DFT results

Calculations on AuSbAsBr (R3m) with AM05 yield a conventional cell volume (hexagonal axes) of 297.7 Å³ and a number of formula units Z of 3.
With r²SCAN+rVV10, we obtain for NaAgGa2Cl8 (P-3) a cell volume of 310.4 Å³ and a number of atoms in the cell of 12.
Calculations on ThPtH₆ (P-6) with DFT-r2SCAN yield a unit cell volume of 71.04 Å³, a number of formula units Z of 1 and a volume per atom of 8.880 Å³.
With DFT (LDA), we obtain for scandia (R-3c) a unit-cell volume (hexagonal axes, 30 atoms) of 335.5 Å³.